Computed values

| compound | space group | method | result |
|---|---|---|---|
| GeO2 | C2/c | PBEsol+D3 | cell volume (24 atoms) 337.6 Å³; volume per atom 14.07 Å³ |
| Zn5S2Se2Te | R3m | LDA | unit cell volume (hexagonal axes) 644.5 Å³; number of atoms in the cell 30 |